First-principles data

[DFT-r2SCAN] CuB3S4 in C2/m: cell volume (32 atoms) = 459.8 Å³
[optB88-vdW] Sn3Pb3Si2 in P3m1: cell volume (8 atoms) = 275.9 Å³